{"formula": "Hf2ZnAl3", "sg": "R-3m", "xc": "HISS", "lowest optical phonon at the zone centre (negative if imaginary) [cm⁻¹]": 124.7}
{"formula": "Be5Te4S", "sg": "P21", "xc": "r2SCAN+rVV10", "net moment [μB/atom]": 0.00}
{"formula": "Sb3O7", "sg": "Imma", "xc": "HSE06", "calculated band gap [eV]": 0.00}
{"formula": "farringtonite-type MgCo2(PO4)2", "xc": "r2SCAN+U", "remark": "without LO-TO splitting", "top optical phonon [cm-1]": 1120}
{"formula": "K2AgGaAs2", "sg": "Ibam", "case": "temperature: 300", "xc": "HSE06", "lattice thermal conductivity along c at 300 K by the Boltzmann equation in HSE06 [W/(m K)]": 1.08}
{"formula": "K3PuI6", "sg": "P21/c", "xc": "r2SCAN+U", "site moments (Pu) [μB]": 4.93}
{"formula": "Ru2VO4F2", "sg": "C2/m", "xc": "r2SCAN+U", "density [g/cm³]": 5.94, "energy above competing phases [meV/atom]": 180}
{"formula": "MoO3/ZrNCl bilayer", "xc": "r2SCAN+rVV10", "binding energy [meV/Å²]": 8.75}